First-principles data

Sn5STe4 (R-3m) (+2% equibiaxial strain in (10-10)) was studied in r²SCAN, where its relative change in the (10-10) interplanar spacing equals -1.714 %.